DFT results

compound, symmetry, functional, total magnetic moment [μB/formula unit]
Ag₂AuCl₅, P1̄, r2SCAN meta-GGA, 0.00